orthorhombic Ca3Al2Sb4 [Pnnm, #58]
functional: r²SCAN+rVV10 shifted to the HSE06 gap
calculated absorption edge offset above E_g: 0.69 eV
direct absorption onset at α = 10 μm⁻¹: 2.37 eV
direct contribution to the absorption coefficient at 589 nm: 5.0 per μm
ideal solar cell efficiency for a 0.5 μm thick absorber with direct absorption only: 11.3 %